Calculated properties

rigid-ion Morse (force field) run on GeSi3O8 (space group C2) finished: unit cell volume (24 atoms) = 347.8 Å³, volume per atom = 14.49 Å³
HSE06 hybrid DFT run on La2AsO2 (space group I4/mmm) finished: unit cell volume = 214.7 Å³, number of atoms in the cell = 10